Calculated properties

titanite-type CaGe₂O₅ (C2/c), (1 0 0) slab, top layer O, then O and CaGe₂O, from the bulk band edges; DFT (r2SCAN); surface ionization energy 7.21 eV
MnFe₂SiGe (Pmm2); DFT-PBEsol; net moment 0.94 μB/atom
Pt₂NiAl (Fm3̄m); DFT (r2SCAN); colour CIELAB (L*) 71; colour CIELAB (a*) 0.00; colour CIELAB (b*) -8; colour CIELAB (C*) 8
TlInP₂Se₆ (P1̄); optB86b-vdW; calculated band gap 1.27 eV
CsHgSbTe3 (Cc); DFT (r2SCAN); bulk modulus 13 GPa
CaYTeSe (R3m); r2SCAN+rVV10; interband ε2 (0.5 eV) 9.5; interband ε2 (0.75 eV) 2.8; interband ε2 (1 eV) 1.4; interband ε2 (1.25 eV) 8.5; interband ε2 (1.5 eV) 3.5; interband ε2 (2 eV) 1.8
VO(SeO₃) (P2₁/c); DFT (r2SCAN); largest atomic moment 0.69 μB; magnetisation 0.00 T; lead of parallel spins over the best other order -1 meV per magnetic atom
Ga₂GeO₅ (Pnnm); DFT (r2SCAN); density 4.94 g/cm³; energy above competing phases 14 meV/atom; cohesive energy 4.94 eV/atom; vs measured: density 4.98 g/cm³
Cs4Np3Si4O17 (C2/m); r2SCAN+U; energy above hull 20 meV/atom; density 5.44 g/cm³
Ag2In6Sn (Cm), neutral Sn-on-In antisite (site 6 of 6), 27-atom cell; DFT-PBEsol; density of states within about 0.4 eV of the Fermi level 0.411 states/eV per atom
TaCoAl5 (P4/mmm); DFT (r2SCAN); electrons per atom (filled shells, Ta 5d) 4.4; band centre from the Fermi level (filled shells, Ta 5d) -2.98 eV; electrons per atom (filled shells, Co 3d) 8.2; band centre from the Fermi level (filled shells, Co 3d) -2.21 eV; electrons per atom (filled shells, Al 3p) 2.2; band centre from the Fermi level (filled shells, Al 3p) -4.33 eV
SrCaCu (C2/m); DFT (r2SCAN); interband ε2 (0.5 eV) 80; interband ε2 (0.75 eV) 49; interband ε2 (1 eV) 27; interband ε2 (1.25 eV) 16; interband ε2 (1.5 eV) 10; interband ε2 (2 eV) 5.5